r²SCAN predicts that Mn4Fe2P3 (space group Amm2, #38) has a magnetisation μ0M of 1.21 T and a spin polarization P at the Fermi energy of 3 %.
DD-RSH-CAM gives a Mg-for-In substitution in ordered In0.25Al0.75N (space group Cm, #8) (remark: further charges may be stable) a (0/−) thermodynamic transition level above the valence band edge of 1.01 eV and a (0/−) thermodynamic transition level below the conduction band edge of 3.08 eV.
r²SCAN gives Y3PtSi3 (space group Imm2) a net spin moment μS from a spin-orbit calculation of 0.16 μB per formula unit.
HSE06 gives Ag5Rh2F12 (space group C2/m, #12) a computed direct band gap of 1.93 eV.
r²SCAN+U predicts that the (210) facet of cubic RbNiF3 (terminated by a half-occupied layer of RbF over NiF2) has an on-site magnetic moment μ of the outermost Ni atoms of 1.65 Bohr magnetons.
PET-OMat-S (machine-learned potential) predicts that TaW2 (space group Fd-3m) has an E_form of 0.06 eV atom⁻¹.
r²SCAN gives TaIrZn (space group Cmcm, #63) a number of electrons in occupied 5d states per Ta atom of 4.1, a Ta 5d-band center vs. EF (occupied states) of -3.25 eV, a number of electrons in occupied 5d states per Ir atom of 8.0, an Ir 5d-band center vs. EF (occupied states) of -3.82 eV, a number of electrons in occupied 3d states per Zn atom of 9.9 and a Zn 3d-band center vs. EF (occupied states) of -7.82 eV.
r²SCAN with HSE06 band edges gives a S-on-Ge antisite defect in Ag2BeGeS4 (space group I-4, #82) (under the most favorable growth conditions for the defect) a ΔEf(q = +2) with the Fermi energy at the VBM of 1.48 eV, a ΔEf(q = +1) with the Fermi energy at the VBM of 1.65 eV, a ΔEf(q = 0) with the Fermi energy at the VBM of 2.61 eV, a ΔEf(q = -1) with the Fermi energy at the VBM of 3.92 eV and a ΔEf(q = -2) with the Fermi energy at the VBM of 5.82 eV.
HSE06 gives IrBrCl3 (space group Cc, #9) a magnitude of the largest Ir magnetic moment within atomic spheres of 0.43 Bohr magnetons, a magnitude of the largest Br magnetic moment within atomic spheres of 0.17 Bohr magnetons and a magnitude of the largest Cl magnetic moment within atomic spheres of 0.10 Bohr magnetons.
r²SCAN gives CaHf(AsO4)2 (space group I-4m2, #119) (calculated at 600 K) a frequency ω at which the normalized cumulative κL reaches 50% of 73 1/cm and a frequency ω at which the normalized cumulative κL reaches 90% of 223 1/cm.
r²SCAN+rVV10 gives Pb2SnCl6 (space group P42/mnm, #136) an E_form of -1.30 eV atom⁻¹.
MACE-MPA-0 (machine-learned potential) predicts that In2Al4N3Sb3 (space group P3m1, #156) (remark: doubtful: it relaxed to a cell whose proportions differ from the given one's by over 8%; without LO-TO splitting) has an ω_max(Γ) of 636 1/cm.
r²SCANh gives LaLu3O6 (space group Pmn21) (+2% biaxial strain in the (100) plane) a computed minimum direct band gap of 3.798 eV.
r²SCAN predicts that ErNi2Al3 (space group P6/mmm, #191) has a ρλ along the worst axis of 19.8 ×10⁻¹⁶ Ω m².
r²SCAN gives BiOTeSe2 (space group P4/nmm, #129) a computed E_gap of 0.00 eV.
r²SCAN+rVV10 shifted to the HSE06 gap gives C14H12CdN4O5S2 (space group C2/c, #15) a direct absorption onset at α = 1 μm⁻¹ of 3.35 eV, a computed excess of the optical onset over the energy gap of 0.03 eV, a direct absorption onset at α = 10 μm⁻¹ of 4.78 eV, an optical absorption coefficient for vertical transitions at a wavelength of 589 nm of 0.00 per μm and an ideal solar conversion efficiency of a 0.5 micron thick PV cell without phonon-assisted absorption of 1.7 %.